We ran HSE06+BSE on Na<sub>2</sub>AlBS<sub>4</sub> [C2] and found that its E<sub>B</sub> of the lowest-lying direct exciton is 0.648 eV, its reflectivity at 589 nm is 15.73 % and its real part of the complex refractive index at 589 nm is 2.315. We ran r²SCAN on Ru replacing Pt (RuPt) (site 1 of 3) in La<sub>2</sub>Pt<sub>4</sub>CuSi<sub>3</sub> [C222] (1-in-12 replacement) and found that its a-axis lattice constant is 5.957 Å, its b-axis lattice constant is 6.142 Å, its c lattice constant is 9.947 Å, its mean distance between the dopant and its 4 nearest neighbours is 2.466 Å and its per-atom volume change ΔV/V<sub>0</sub> is -0.421 %. We ran r²SCAN + spin-orbit coupling on positive charge carriers (holes) in copper aluminum ditelluride [Pm] (remark: The undoped crystal's own electrons and holes change the coefficient by 10 μV/K or more up to 10¹⁸ per cm³ at 900 K, and the second set's often at heavier doping and lower temperature too. Those values hang on the gap, and on giving electrons and holes the same relaxation time. r2SCAN usually makes a gap too narrow. HSE06 gives these bands a gap of 1.30 eV) and found that its max. power factor/τ (T = 300 K) is 7.2 ×10¹⁰ W/(m K² s), its max. power factor/τ (T = 600 K) is 26 ×10¹⁰ W/(m K² s) and its max. power factor/τ (T = 900 K) is 51 ×10¹⁰ W/(m K² s). When LiN3 [C2/m] is calculated with BEEF-vdW (remark: from a calculation that gave no moduli), the C11 is 54.6 GPa, the C12 is 19.5 GPa, the C13 is 8.1 GPa, the C33 is 142 GPa, the C44 is 0.1 GPa and the C66 is 12.8 GPa. When CeHf<sub>7</sub>O<sub>16</sub> [P1] (at 600 kelvin) is calculated with r²SCAN, the cubic-to-harmonic force ratio in percent at classical thermal displacements is 17, the percentage share of four-phonon interactions in the scattering of heat-conducting phonons is 7 and the off-diagonal contribution to lattice thermal conductivity in percent is 29. When DySm3Li4Te8 [R-3m, no. 166] is calculated with r²SCAN+rVV10, the conduction-band effective mass is 0.43 m₀. We ran HSE06 on sodium aluminium diphosphate [P2<sub>1</sub>/c] and found that its calculated smallest direct band-gap energy E<sub>g</sub>,dir is 7.46 eV and its bandgap calculated with spin–orbit coupling (SOC) is 7.46 eV. When CaC2-type lutetium dicarbide [I4/mmm] is calculated with r²SCAN, the V/N is 12.8 Å3/atom. We ran a dielectric-dependent hybrid + spin-orbit coupling on the β-(Al<sub>0.625</sub>Ga<sub>0.375</sub>)<sub>2</sub>O<sub>3</sub>/β-AlIn<sub>0.5</sub>Ga<sub>0.5</sub>O<sub>3</sub> heterojunction on a (010) β-Al<sub>0.75</sub>Ga<sub>1.25</sub>O<sub>3</sub> substrate (remark: this method failed a lab check: barrier for holes) and found that its hole barrier from β-(Al0.625Ga0.375)2O3 into β-AlIn0.5Ga0.5O3 is 0.0270 eV. When Lu2Mo3O12 [C2/c] is calculated with r²SCAN, the m<sub>e</sub>* (DOS) is 4.0 m₀, the effective DOS N<sub>c</sub> (T = 300 K) is 2e+20 cm^-3, the ΔE to next CB is 0.00 eV, the effective mass of holes is 5.2 m₀, the effective hole mass for density of states calculations is 7.0 m₀ and the VB effective density of states at 300 K is 4.7e+20 cm^-3. When Sr3ZnON2 [P4/mmm] is calculated with r²SCAN, the average Bader charge of Sr is 1.48 e, the average Bader charge of Zn is 0.51 e, the average Bader charge of O is -1.52 e and the average Bader charge of N is -1.72 e. When Cu<sub>4</sub>I<sub>3</sub>Cl [P-43m] ((001)-plane biaxial strain: -1.5%, cell clamped out of plane) is calculated with r²SCAN, the orientationally averaged effective hole mass (harmonic average) is 0.572 m₀, the energy relative to the unstrained structure is 4.612 meV/atom and the average in-plane stress (tensile positive) is -1.618 GPa.